Computed values

crystal & symmetry & functional & result \\
\hline
Pt$_{4}$PdMn$_{5}$ & Pmmm & r2SCAN & field gradient Vzz (Pd) 5.96 ×10²¹ V/m²; field gradient's asymmetry (Pd) 0.21; quadrupole coupling size (Pd) 95.1 MHz; highest NQR line (Pd) 28.3 MHz \\
Gd$_{2}$O$_{2}$Te & I4/mmm & r2SCAN & field gradient Vzz (Gd) 14.6 ×10²¹ V/m²; field gradient's asymmetry (Gd) 0.00; quadrupole coupling size (Gd) 447 MHz; highest NQR line (Gd) 224 MHz; field gradient Vzz (O) 0.67 ×10²¹ V/m²; field gradient's asymmetry (O) 0.04 \\
W$_{4}$Na$_{2}$O$_{13}$ & C2/m & r2SCAN & field gradient Vzz (Na) 0.65 ×10²¹ V/m²; field gradient's asymmetry (Na) 0.64; quadrupole coupling size (Na) 1.64 MHz; highest NQR line (Na) 0.872 MHz \\
InBaN & C2/m & r²SCAN+rVV10 & field gradient Vzz (Ba) 9.85 ×10²¹ V/m²; field gradient's asymmetry (Ba) 0.91; quadrupole coupling size (Ba) 56.2 MHz; highest NQR line (Ba) 31.7 MHz; field gradient Vzz (In) 8.38 ×10²¹ V/m²; field gradient's asymmetry (In) 0.30 \\